Calculated properties

tetragonal CuAl (space group P4/mmm, tetragonal) by r²SCAN -> bandwidth of hyperbolic dispersion 0.00 eV, mean imaginary dielectric constant ε₂ due to interband transitions at wavelengths of 800 to 2500 nm 51